cubic magnesium hexafluorozirconate (MgZrF6) (space group Fm-3m) by r²SCAN+SOC -> valence split off energy 0.032 eV, valence spin splitting 0.00 meV, valence spin splitting coefficient α 0.00 eV Å, conduction split off energy 0.11 eV, conduction spin splitting 0.00 meV